Li2TiSiO5 [P4/nmm], holes
functional: r2SCAN with spin–orbit coupling
highest power factor normalised by the relaxation time at room temperature: 5.5 ×10¹⁰ W/(m K² s)
highest power factor normalised by the relaxation time at 600 K: 16 ×10¹⁰ W/(m K² s)
highest power factor normalised by the relaxation time at 900 K: 29 ×10¹⁰ W/(m K² s)

PdSr₂Ba₄ [C2/m, monoclinic]
functional: r2SCAN
volume per atom: 55.7 Å^3/atom

MgInB₂O₆ [R3̄, rhombohedral]
functional: r2SCAN
product of resistivity and electron mean free path along the least favourable axis: 165 ×10⁻¹⁶ Ω m²
spin polarization of the current: -100 %

Ba2FePaS5 [Cmc21]
functional: r2SCAN+rVV10
volume per atom: 25.4 Å^3/atom